Simulation summary

Compound  Symmetry  Theory  States at Fermi level with spin-orbit coupling [per eV per atom]
CaZnBi  C2/m  r2SCAN+rVV10  0.05